{"compound": "scheelite-type YVO4", "system": "Mg atom occupying an Y lattice site", "method": "r²SCAN with HSE06 band edges", "remark": "further charges may be stable", "PL band width W(300 K) for electron capture by the 0 state [eV]": 0.66}